Ti₂V₄In₃N₃ in C2/c was studied in r²SCAN, where its net magnetic moment μ equals 0.00 Bohr magnetons per atom.
Within GGA-PBEsol, Sc₄TiVNi₆ in C2/m (at 15 GPa) (remark: without LO-TO splitting) is found to have a highest-frequency Γ mode without LO–TO splitting of 321 cm⁻¹.
Within r2SCAN with HSE06 band edges, a Sc_{Si} center in 3C-SiC in F-43m (remark: further charges may be stable) is found to have a number of unpaired electrons in the 0 charge state of 1 and a number of unpaired electrons in the -1 charge state of 0.00.
Within MEAM (force field), Pd₅Cu₄ in I4/mmm (remark: without LO-TO splitting) is found to have a highest-frequency Γ mode without LO–TO splitting of 211 cm⁻¹.
Ba₂MgGa₃ in Cm was studied in r²SCAN, where its EFG tensor eigenvalue Vzz for Mg equals 0.33 ×10²¹ V/m², its asymmetry parameter of the electric field gradient at Mg equals 0.03, its size of the Mg NMR quadrupolar coupling CQ equals 1.61 MHz and its position of the highest-frequency peak in the magnesium NQR spectrum equals 0.482 MHz.
Within r²SCAN, SmCr4Al8 in I4/mmm is found to have a Sm 5d PDOS per atom integrated over occupied states of 2.4, a centroid of the occupied Sm 5d PDOS (EF = 0) of -2.46 eV, a Cr 3d PDOS per atom integrated over occupied states of 5.1, a centroid of the occupied Cr 3d PDOS (EF = 0) of -2.44 eV, an Al 3p PDOS per atom integrated over occupied states of 2.2 and a centroid of the occupied Al 3p PDOS (EF = 0) of -3.60 eV.
Within PET-MAD-S 1.6 (machine-learned potential), AgCu₄Sn in F-43m is found to have a lowest optical phonon frequency at Γ (imaginary shown as negative) of 64.54 cm⁻¹.
Within r²SCAN, Ti₃MoAl₂ in P-3m1 (+1.5% uniaxial strain along [0001], other dimensions held) (remark: doubtful: the average over energy may be far from the value at the Fermi level itself, and can even change the other way) is found to have an average DOS within approximately ±0.2 eV of the Fermi level of 0.410 states/eV per atom.